chalcopyrite silver gallium selenide | PBE | unit cell volume 412.1 Å³ | number of atoms in the cell 16
Cs2SnTe2Se (C2/m) | r²SCAN+rVV10 | cell volume (24 atoms) 1062 Å³ | volume per atom 44.24 Å³
TiNbO4 (Cmmm) | PBE | cell volume (Z = 2) 136.2 Å³
Li2InAlSeS3 (P1) | HSE06 | unit-cell volume (8 atoms) 176.5 Å³
Bi3SbS2Se4 (Cm) | optB88-vdW | unit cell volume (Z = 2) 574.6 Å³
SmOBr (P4/nmm) | PBE | volume of the unit cell 145.0 Å³ | number of formula units Z 2 | volume per atom 24.16 Å³
HfZrCo4 (F-43m) | PBE | conventional cell volume 327.4 Å³ | number of atoms in the cell 24
ZrTi2N3 (P-3m1) | PBEsol | cell volume V (Z = 1) 60.76 Å³ | volume per atom 10.13 Å³
L21 YPd2Sn | r2SCAN | volume of the unit cell (Z = 4) 307.8 Å³ | volume per atom 19.24 Å³
face-centered cubic gold | WC | cell volume V 68.53 Å³ | number of atoms in the cell 4
Ir2TiGa (Fm-3m) | r2SCAN | volume of the unit cell (Z = 4) 230.4 Å³
Sr3Ga4O9 (P-1) | r2SCAN | unit cell volume (Z = 2) 484.5 Å³
CdFe4O7 (C2/c) | PBE+U | unit-cell volume 689.8 Å³ | number of atoms in the cell 48 | volume per atom 14.37 Å³
Pb3ZnSTe2Se (Pm) | HSE06 | cell volume 251.3 Å³ | number of atoms in the cell 8
TaNbP2 (Pmm2) | PBEsol | cell volume V 124.3 Å³ | number of formula units Z 2
Zn5Hg3Se4Te4 (Cm) | r2SCAN | cell volume 897.4 Å³ | number of formula units Z 2
SnGeSe2 (P2_1/m) | rev-vdW-DF2 | unit cell volume 203.9 Å³ | number of formula units Z 2 | volume per atom 25.49 Å³
Ca2PbSnO6 (C2/m) | MACE-MPA-0 (machine-learned potential) | unit-cell volume (Z = 2) 275.5 Å³
V2IrCu (P4/mmm) | HSE06 | unit cell volume (4 atoms) 52.63 Å³
Cd2Zn3S5 (Cm) | SevenNet-l3i5 (machine-learned potential) | conventional cell volume (20 atoms) 450.4 Å³
Pb3GeSe4 (Pm-3m) | r²SCAN+rVV10 | unit cell volume (Z = 1) 219.6 Å³
TiCu3P2 (P2_1/c) | r²SCAN+rVV10 | volume of the unit cell (Z = 12) 985.7 Å³
Co2CuSn (Amm2) | PBEsol | conventional cell volume 203.2 Å³ | number of atoms in the cell 16
Nb5Pd2 (I4/mmm) | PET-OMat-S (machine-learned potential) | unit cell volume 244.8 Å³ | number of formula units Z 2